First-principles data

Within DFT-r2SCAN, ScMg₃N₃ (space group Pnma) is found to have a magnetic moment of 0.00 μB per formula unit.

Within DFT-r2SCAN, alpha-tungsten(VI) oxide (space group P4/nmm) is found to have a magnetic moment of 0.00 μB per formula unit.

Within DFT-HSE06, Ca₂Ge₃O₈ (space group R3̄m) is found to have a magnetic moment of 0.00 μB per formula unit.

Zr4CoRh5Sn4 (space group Pm) was studied in DFT-r2SCAN (remark: another spin order may be lower), where its magnetic moment equals 2.00 μB per formula unit.

In₄As₃P (space group P4̄3m) was studied in DFT-r2SCAN, where its magnetic moment equals 0.00 μB per formula unit.

Within DFT-HSE06, La2Zn2SbAsO2 (space group R3m) is found to have a magnetic moment of 0.00 μB per formula unit.

Zn₃Cu₂Ti (space group P3̄m1) was studied in DFT-r2SCAN, where its magnetic moment equals 0.00 μB per formula unit.

Within r2SCAN+rVV10, olivine lithium nickel phosphate is found to have a magnetic moment of 0.00 μB per formula unit.

SnCrMn₂ (space group F4̄3m) was studied in LDA (VWN) (remark: another spin order may be lower), where its magnetic moment equals 8.74 μB per formula unit.

CoLa₆Si₃ (space group C2/m) was studied in DFT-r2SCAN, where its magnetic moment equals 0.00 μB per formula unit.

Pd₈CoFeMn (space group Cm) was studied in DFT-PBEsol (remark: doubtful; another spin order may be lower), where its magnetic moment equals 11.20 μB per formula unit.

RuRbCsCl₄Br₂ (space group I4̄m2) was studied in PBEsol+SOC (remark: another spin order may be lower), where its magnetic moment equals 2.0 μB per formula unit.

Within r2SCAN+U, LiMn₂Fe₂P₄O₁₆ (space group Pm) is found to have a magnetic moment of 0.00 μB per formula unit.

TiHfN₂ (space group R3̄m) was studied in DFT-r2SCAN, where its magnetic moment equals 0.00 μB per formula unit.

Within PBEsol+SOC, NiNa₂KO₂ (space group I4/mmm) (remark: other calculations of this phase find no net moment) is found to have a magnetic moment of 1.00 μB per formula unit.

In₈AsP₇ (space group F4̄3m) was studied in r2SCAN+rVV10, where its magnetic moment equals 0.00 μB per formula unit.

Ta6Co16Ge7 (space group Fm-3m) was studied in DFT-PBE, where its magnetic moment equals 0.03 μB per formula unit.

Within DFT-r2SCAN, MnCdSi (space group P4/nmm) (remark: not the ground state) is found to have a magnetic moment of 3.24 μB per formula unit.

Within DFT-PBEsol, Ni₂Mn₂N (space group Cmmm) (remark: another spin order may be lower) is found to have a magnetic moment of 6.08 μB per formula unit.

MgFe₂MnN (space group P4/mmm) was studied in DFT-HSE06 (remark: another spin order may be lower), where its magnetic moment equals 8.22 μB per formula unit.

Within r2SCAN+rVV10, NbCo₂N₂ (space group C2/m) is found to have a magnetic moment of 0.00 μB per formula unit.

Na4Ag4GaAl7O16 (space group P3m1) was studied in DFT-HSE06, where its magnetic moment equals 0.00 μB per formula unit.

Within WC, VTaP₂ (space group P4/mmm) (remark: not the ground state) is found to have a magnetic moment of 0.99 μB per formula unit.

Within DFT-r2SCAN, Al₂CoMn (space group P4/mmm) is found to have a magnetic moment of 2.48 μB per formula unit.

BePdAs (space group F4̄3m) was studied in DFT-r2SCAN, where its magnetic moment equals 0.00 μB per formula unit.

Mn3Sn (space group P63/mmc) was studied in DFT-r2SCAN (remark: other calculations of this phase find no net moment), where its magnetic moment equals 8.27 μB per formula unit.

Within DFT-PBE, Ni₅Co₂La₂B₆ (space group C2/m) is found to have a magnetic moment of 0.00 μB per formula unit.

Within DFT-PBEsol, MnLaSi (space group P4/nmm) is found to have a magnetic moment of 1.81 μB per formula unit.

Al₂CoZr₄ (space group Cmmm) was studied in DFT-r2SCAN, where its magnetic moment equals 1.24 μB per formula unit.

Within DFT-HSE06, Cu2BeSnS4 (space group I-42m) is found to have a magnetic moment of 0.00 μB per formula unit.

CuBa₂O₂Cl (space group R3̄m) was studied in r2SCAN+rVV10, where its magnetic moment equals 0.00 μB per formula unit.

Ni₇O₈ (space group Fm3̄m) was studied in DFT-r2SCAN, where its magnetic moment equals 0.00 μB per formula unit.